Formula & Space group & Method & Result \\
\hline
MgCdTe$_2$ & Fdd2 & r²SCAN & hole mass (harmonic mean over directions) 0.347 m_e \\
Cd$_3$TeSe$_2$ & Fdd2 & r²SCAN+rVV10 & volume 30 Å³/atom \\